Calculated properties

formula	space group	method	result
Mn2Al3	P-1	DFT (r2SCAN)	mean Bader basin volume V_Bader of Mn 16.2 Å3; mean Bader basin volume V_Bader of Al 12.7 Å3
hexagonal Zr₃Ti₂Ge₃	P6₃/mcm	DFT (r2SCAN)	mean Bader basin volume V_Bader of Zr 17.1 Å3; mean Bader basin volume V_Bader of Ti 11.7 Å3; mean Bader basin volume V_Bader of Ge 23.5 Å3
monoclinic CoNi₂	C2/m	DFT (r2SCAN)	mean Bader basin volume V_Bader of Co 10.4 Å3; mean Bader basin volume V_Bader of Ni 10.9 Å3
La4MgIr	F-43m	DFT (r2SCAN)	mean Bader basin volume V_Bader of La 30.4 Å3; mean Bader basin volume V_Bader of Mg 31.0 Å3; mean Bader basin volume V_Bader of Ir 32.7 Å3
orthorhombic Ca₃Mg₄Ag₄	Immm	DFT (r2SCAN)	mean Bader basin volume V_Bader of Ca 16.0 Å3; mean Bader basin volume V_Bader of Mg 10.2 Å3; mean Bader basin volume V_Bader of Ag 44.3 Å3
monoclinic Rb₂HgTeSe	P2₁/m	r2SCAN+rVV10	mean Bader basin volume V_Bader of Rb 31.1 Å3; mean Bader basin volume V_Bader of Hg 34.1 Å3; mean Bader basin volume V_Bader of Te 56.5 Å3; mean Bader basin volume V_Bader of Se 43.7 Å3
tetragonal LaCuP₂	P4/nmm	DFT (r2SCAN)	mean Bader basin volume V_Bader of La 20.5 Å3; mean Bader basin volume V_Bader of Cu 12.0 Å3; mean Bader basin volume V_Bader of P 21.7 Å3
monoclinic Sr₂TaVO₆	P2₁/c	r2SCAN+U	mean Bader basin volume V_Bader of Sr 15.8 Å3; mean Bader basin volume V_Bader of Ta 8.8 Å3; mean Bader basin volume V_Bader of V 7.7 Å3; mean Bader basin volume V_Bader of O 12.8 Å3
tetragonal UAsP	P4/nmm	DFT (r2SCAN)	mean Bader basin volume V_Bader of U 19.2 Å3; mean Bader basin volume V_Bader of As 20.3 Å3; mean Bader basin volume V_Bader of P 22.4 Å3
rhombohedral Ti₃Fe₈In	R3m	DFT (r2SCAN)	mean Bader basin volume V_Bader of Ti 11.0 Å3; mean Bader basin volume V_Bader of Fe 14.0 Å3; mean Bader basin volume V_Bader of In 17.7 Å3
cubic ScWCr₄	F-43m	DFT (r2SCAN)	mean Bader basin volume V_Bader of Sc 9.6 Å3; mean Bader basin volume V_Bader of W 20.1 Å3; mean Bader basin volume V_Bader of Cr 13.0 Å3
orthorhombic Sc₆Mg₅Zn	Cmmm	DFT (r2SCAN)	mean Bader basin volume V_Bader of Sc 17.0 Å3; mean Bader basin volume V_Bader of Mg 24.4 Å3; mean Bader basin volume V_Bader of Zn 35.7 Å3
KGdW2O8	C2/c	DFT (r2SCAN)	mean Bader basin volume V_Bader of K 18.7 Å3; mean Bader basin volume V_Bader of Gd 14.0 Å3; mean Bader basin volume V_Bader of W 9.0 Å3; mean Bader basin volume V_Bader of O 13.8 Å3
orthorhombic Na₃WO₄F	Pnma	DFT (r2SCAN)	mean Bader basin volume V_Bader of Na 8.5 Å3; mean Bader basin volume V_Bader of W 12.2 Å3; mean Bader basin volume V_Bader of O 20.2 Å3; mean Bader basin volume V_Bader of F 14.9 Å3
monoclinic Ba₂Ge₂Si	C2/m	DFT (r2SCAN)	mean Bader basin volume V_Bader of Ba 29.6 Å3; mean Bader basin volume V_Bader of Ge 32.4 Å3; mean Bader basin volume V_Bader of Si 25.9 Å3
trigonal TlCdPuBr₆	P-31c	r2SCAN+U	mean Bader basin volume V_Bader of Tl 34.7 Å3; mean Bader basin volume V_Bader of Cd 17.2 Å3; mean Bader basin volume V_Bader of Pu 21.7 Å3; mean Bader basin volume V_Bader of Br 41.4 Å3
orthorhombic SrCaGa₄O₈	Imm2	DFT (r2SCAN)	mean Bader basin volume V_Bader of Sr 18.5 Å3; mean Bader basin volume V_Bader of Ca 11.9 Å3; mean Bader basin volume V_Bader of Ga 8.8 Å3; mean Bader basin volume V_Bader of O 15.4 Å3
monoclinic V(BF₄)F	C2/c	r2SCAN+U	mean Bader basin volume V_Bader of V 10.8 Å3; mean Bader basin volume V_Bader of B 1.0 Å3; mean Bader basin volume V_Bader of F 15.3 Å3
monoclinic Fe₃Ni₆Ge	P2₁/m	DFT (r2SCAN)	mean Bader basin volume V_Bader of Fe 10.7 Å3; mean Bader basin volume V_Bader of Ni 11.3 Å3; mean Bader basin volume V_Bader of Ge 12.7 Å3
triclinic SrWON₂	P1	DFT (r2SCAN)	mean Bader basin volume V_Bader of Sr 15.6 Å3; mean Bader basin volume V_Bader of W 9.7 Å3; mean Bader basin volume V_Bader of O 12.6 Å3; mean Bader basin volume V_Bader of N 13.3 Å3
tetragonal LaNiCuAs₂	I-4m2	DFT (r2SCAN)	mean Bader basin volume V_Bader of La 21.8 Å3; mean Bader basin volume V_Bader of Ni 13.3 Å3; mean Bader basin volume V_Bader of Cu 12.7 Å3; mean Bader basin volume V_Bader of As 21.2 Å3
hexagonal Zr₆TiSb₂	P-62m	DFT (r2SCAN)	mean Bader basin volume V_Bader of Zr 19.2 Å3; mean Bader basin volume V_Bader of Ti 22.1 Å3; mean Bader basin volume V_Bader of Sb 31.9 Å3
monoclinic BaPt₂Si₂	C2/c	DFT (r2SCAN)	mean Bader basin volume V_Bader of Ba 26.5 Å3; mean Bader basin volume V_Bader of Pt 27.6 Å3; mean Bader basin volume V_Bader of Si 13.1 Å3
triclinic C₈H₂₂I₆N₂	P-1	r2SCAN+rVV10	mean Bader basin volume V_Bader of C 8.3 Å3; mean Bader basin volume V_Bader of H 5.9 Å3; mean Bader basin volume V_Bader of N 13.3 Å3; mean Bader basin volume V_Bader of I 47.5 Å3